First-principles data

r2SCAN gives rhombohedral NbOF [#148] a cell volume V (hexagonal axes, 54 atoms) of 760.3 Å³. r2SCAN predicts that ZrNb2SiC4 [P3m1] has a cell volume V of 110.1 Å³ and a number of atoms in the cell of 8.